Within r2SCAN meta-GGA, CeMgSn (Pnma) is found to have a hull distance of 7 meV per atom, a DOS at E_F of 0.38 per eV per atom, a γ_band of 2.67 mJ/(mol K²), a density of 5.66 g/cc and a formation energy per atom including spin-orbit coupling of -0.628 eV atom⁻¹.
YCoSi₂ (Cmcm) was studied in r2SCAN meta-GGA, where its hull distance equals 0.0 meV per atom, its atomisation energy per atom equals 5.29 eV atom⁻¹, its DOS at E_F equals 0.44 per eV per atom, its γ_band equals 4.16 mJ/(mol K²) and its density equals 5.26 g/cc.
YNiZn (P6̄2m) was studied in r2SCAN meta-GGA, where its hull distance equals 12 meV per atom, its atomisation energy per atom equals 3.84 eV atom⁻¹, its DOS at E_F equals 0.75 per eV per atom, its γ_band equals 5.28 mJ/(mol K²) and its density equals 6.69 g/cc.
Mn₂ScSe₃ (C2/m) was studied in r2SCAN meta-GGA, where its hull distance equals 78 meV per atom, its atomisation energy per atom equals 4.23 eV atom⁻¹, its DOS at E_F equals 0.18 per eV per atom, its γ_band equals 2.58 mJ/(mol K²) and its density equals 5.38 g/cc.